At the r2SCAN level, CrAgOF<sub>4</sub> (space group P4/n) shows a total magnetic moment per formula unit of 0.00 μB.
According to HSE06, NiCoCaGe<sub>2</sub> (space group I-4m2) (remark: other calculations of this phase find no net moment) has a net moment of 1.40 μB per formula unit.
At the LDA level, VMnFeMg (space group F-43m) (remark: doubtful; another spin order may be lower) shows a total magnetic moment per formula unit of 3.03 μB.
At the r2SCAN level, BaCs<sub>6</sub>Cl<sub>8</sub> (space group Fm-3m) shows a magnetic moment of 0.00 μB per formula unit.
At the BEEF-vdW level, C14 Mn<sub>2</sub>Zr (remark: the magnetic order is undecided) shows a magnetic moment of 1.43 μB/formula unit.
According to r2SCAN+rVV10, PdHg<sub>2</sub>KBr<sub>8</sub> (space group P-1) has a magnetic moment of 0.00 μB/formula unit.
According to r2SCAN, PbZrTiSnO6 (space group R3m) has a magnetic moment of 0.00 μB/formula unit.
According to PBE, SiO<sub>2</sub> (space group Pm) has a magnetic moment of 0.00 μB/formula unit.
At the PBE+U level, FeRbCs<sub>2</sub>F<sub>5</sub> (space group P4/mbm) (remark: another spin order may be lower) shows a magnetic moment per formula unit of 4.00 μB.
At the r2SCAN level, Tm2RhGe2 (space group C2/m) (remark: 4f moments left out) shows a net moment per formula unit of 0.00 μB.
At the r2SCAN level, Al<sub>7</sub>Ni<sub>6</sub> (space group R-3m) shows a magnetic moment of 0.00 μB per formula unit.
According to r2SCAN+rVV10, TbTe (space group Fm-3m) (remark: 4f moments left out) has a net moment of 0.00 μB/formula unit.
According to r2SCAN+rVV10, Rb3Sc8S12 (space group P-3m1) has a total spin moment per formula unit of 0.00 μB.
According to PBEsol+SOC, full-Heusler Co<sub>2</sub>MnSb has a total spin moment of 5.96 μB/formula unit.
According to r2SCAN+rVV10, UPbO<sub>4</sub> (space group R-3m) has a total magnetic moment of 0.00 μB/formula unit.
According to r2SCAN+U+rVV10, MnMoO<sub>4</sub>·H<sub>2</sub>O (space group C2/c) has a net magnetic moment per formula unit of 0.00 μB.
At the rev-vdW-DF2 level, GaSiTe (space group R-3m) shows a total magnetic moment of 0.00 μB/formula unit.
At the r2SCAN+rVV10 level, B<sub>3</sub>O<sub>4</sub>F (space group Cmc2<sub>1</sub>) shows a net moment of 0.00 μB/formula unit.
According to r2SCAN, SmPt3Ge (space group P4mm) (remark: 4f moments left out) has a magnetic moment per formula unit of 0.00 μB.
At the r2SCAN level, Ga<sub>2</sub>SiO<sub>4</sub>F<sub>2</sub> (space group Pnma) shows a total spin moment of 0.00 μB/formula unit.
At the r2SCAN+rVV10 level, Ag16Hg7NiSn8Se8S24 (space group Cm) shows a magnetic moment of 0.00 μB per formula unit.
According to PBE+SOC, MnS (space group Fm-3m) (remark: not the ground state) has a magnetic moment of 4.18 μB per formula unit.
According to r2SCAN, K2Li4O3 (space group P4/nmm) has a net magnetic moment per formula unit of 0.00 μB.
According to r2SCAN, NbS<sub>2</sub> (space group R3m) (remark: the magnetic order is undecided) has a net moment per formula unit of 0.41 μB.